Simulation summary

Formula; Symmetry; System; Functional; Remark; Result
LiTaF6; R-3; interstitial Li, in the growth that favours it most; r²SCAN with HSE06 band edges; further charges may be stable; "energy of formation for net charge +1 with the electron chemical potential at the VBM -6.21 eV; energy of formation for net charge 0 with the electron chemical potential at the VBM 1.34 eV"
tetragonal IrAu8; I4/mmm; -; r2SCAN; -; "Drude plasma energy ħΩ_p 5.63 eV; root-mean-square Fermi velocity 6.31 ×10⁵ m/s; resistivity–mean free path product (ρλ) 10.6 ×10⁻¹⁶ Ω m²; ω_p,min 5.63 eV; Drude plasma energy (maximum over directions) 5.64 eV; ρλ along the most favorable axis 10.1 ×10⁻¹⁶ Ω m²"
orthorhombic BaHgSe2; Pmc21; point defect Se_Hg, site 2b at 0.5 0.35 0.84, in the growth that favours it most; r²SCAN+rVV10 with HSE06 band edges; further charges may be stable; formation energy with the Fermi level at midgap 0.86 eV
rhombohedral RbHS; R3m; -; DD-RSH-CAM; -; "calculated max. energy gap near E_F 6.106 eV; calculated gap between the highest occupied and lowest unoccupied levels 6.106 eV"